We ran r²SCAN on Sc2MoIr5B2 in P4/mbm, tetragonal and found that its Sc-site Vzz is -0.48 ×10²¹ V/m², its EFG asymmetry parameter η at the Sc site is 0.92, its unsigned quadrupole coupling constant (QCC) of Sc is 2.55 MHz, its highest Sc NQR frequency is 0.497 MHz, its Mo-site Vzz is -2.43 ×10²¹ V/m² and its EFG asymmetry parameter η at the Mo site is 0.00.

We ran r²SCAN on Pt2Zn13 in P-1, triclinic and found that its density of states at the Fermi energy including spin-orbit interaction is 0.21 per eV per atom and its cohesion energy calculated with SO coupling is 2.17 eV per atom.

When oxygen-site fluorine (F_O) in ScTaO4 in Pnc2, orthorhombic (Wyckoff position 4c at (0.19, 0.21, 0.29), growth conditions giving the defect its lowest formation energy) is calculated with r2SCAN with HSE06 band edges (remark: further charges may be stable), the formation energy with the Fermi level at midgap is -1.21 eV.

When Sn3S4Te2 in P3m1, trigonal (ε_biax = +2% in the (0001) plane, all other strains zero) is calculated with HSE06+D3(BJ), the electronic density of states near the Fermi level (within about 0.2 eV) is 0.098 states/eV per atom.

We ran the RPA on formation and cohesion (on r2SCAN's orbitals) on Cu2GaS3 in Cc and found that its cohesive energy in the random-phase approximation is 3.47 eV per atom and its formation energy E_f at the RPA level is -0.56 eV per atom.

We ran HSE06 on MgAsP in I2_12_12_1, orthorhombic ((1,1) superlattice) and found that its bulk modulus is 45 GPa.

When a phosphorus–boron defect pair (P_C–B_Si) in 4H-SiC is calculated with HSE06 (remark: B_Si–P_C(0) can rearrange into a lower defect), the net magnetic moment of the defect with charge 0 is 0 Bohr magnetons.

When RbAuZrTe3 in P2_1/m, monoclinic is calculated with r2SCAN+rVV10, the m*h,b is 0.18 m₀, the hole effective mass along [101] is 0.87 m₀ and the hole eff. mass (12° from [10−1]) is 5.5 m₀.

We ran r²SCAN on CmTa2O7 in C2/m, monoclinic and found that its O 2p orbital occupancy per atom is 4.8 and its occupied O 2p band center relative to the Fermi level is -2.73 eV.

When C4H8N3O3P in P2_1, monoclinic is calculated with r2SCAN+rVV10 shifted to the HSE06 gap, the RI at 589 nm (vibration direction 35° from a) is 1.59, the n (E ∥ b, λ = 589 nm) is 1.80 and the refractive index n for 589 nm light polarised at 40° to the c axis is 1.83.

We ran r²SCAN on Sc4Ni2RhAu in R-3m, rhombohedral and found that its mean Bader atomic volume of scandium is 10.7 Å³, its mean Bader atomic volume of nickel is 19.9 Å³, its mean Bader atomic volume of rhodium is 25.1 Å³ and its mean Bader atomic volume of gold is 27.6 Å³.

When NbPt in Pm-3m, cubic is calculated with PBEsol+DMFT, the largest persistent d-electron local moment in the paramagnet is 0.280 Bohr magnetons, the maximum short-time (τ = 0) d-shell moment is 1.778 Bohr magnetons and the quasiparticle mass enhancement is 1.158.